CaHg₂Ge₂ (space group No. 139) by r²SCAN -> total spin moment 0.00 μB per formula unit
BaSi7P10 (space group P1) by r²SCAN -> net magnetisation per formula unit 0.00 μB
Fe₅O₇ (space group No. 8) by r2SCAN+U -> total magnetic moment 4.00 μB per formula unit
CuNiMn3O8 (space group R3m) by r2SCAN+U -> magnetic moment 0.00 μB per formula unit